DFT results

compound; space group; functional; result
RbCaSb; P4/nmm; HSE; conventional cell volume (Z = 2) 247.8 Å³
ScMn₂OsB₄; Cmcm; GGA-PBE; conventional cell volume (32 atoms) 313.6 Å³
Rb₂ScAgBr₆; I4/mmm; PET-OMat-S+D3(BJ) (machine-learned potential); conventional cell volume (20 atoms) 643.7 Å³
TiNbRh₆In₄; Cmmm; SevenNet-l3i5 (machine-learned potential); "conventional cell volume 402.8 Å³; number of formula units Z 2"
Ca₂PdIn₃; Cm; r²SCAN; "conventional cell volume 301.6 Å³; number of formula units Z 2"
Rb2PdF6; Fm-3m; PET-MAD-S 1.6 (machine-learned potential); "conventional cell volume 620.1 Å³; number of formula units Z 4"
YRu₂B₂; Fddd; r²SCAN; "conventional cell volume 570.4 Å³; number of formula units Z 8; volume per atom 14.26 Å³"
Li₂HCl; P4/mbm; GGA-PBE; conventional cell volume (Z = 2) 111.8 Å³